{"compound": "cassiterite (tin dioxide)", "system": "In_Sn–Zn_Sn", "method": "HSE06 hybrid DFT", "remark": "the host may rearrange around In_Sn–Zn_Sn(-1)", "net spin moment (charge -1) [μB]": 0}
{"compound": "alpha-tin monoxide", "space_group": "P4/nmm", "system": "K_Sn–V_O", "method": "HSE06 hybrid DFT", "net spin moment (charge +1) [μB]": 0}
{"compound": "4H-silicon carbide", "system": "Al_Si–Si_C", "method": "HSE06 hybrid DFT", "net spin moment (charge +1) [μB]": 0, "net spin moment (charge 0) [μB]": 1, "net spin moment (charge -1) [μB]": 0}
{"compound": "ZB indium phosphide", "system": "Mg_In–Si_In", "method": "HSE06 hybrid DFT", "net spin moment (charge 0) [μB]": 0}
{"compound": "zinc-blende Si0.5Ge0.5", "system": "Sn_Ge–H_i, long-range-ordered alloy", "method": "HSE06 hybrid DFT", "net spin moment (charge -1) [μB]": 0}
{"compound": "α-alumina", "system": "Ti_Al center", "method": "HSE06 hybrid DFT", "net spin moment (charge +1) [μB]": 0, "net spin moment (charge 0) [μB]": 1, "net spin moment (charge -1) [μB]": 2}
{"compound": "sphalerite-type cadmium telluride", "system": "P_Te–P_Te", "method": "HSE06 hybrid DFT", "remark": "a lower state of P_Te–P_Te(+1) may be missing", "net spin moment (charge +1) [μB]": 1}
{"compound": "rutile germanium dioxide", "space_group": "P42/mnm", "system": "N_O–Si_Ge", "method": "HSE06 hybrid DFT", "remark": "N_O–Si_Ge(+4) has rearranged away from the named sites", "net spin moment (charge +4) [μB]": 1}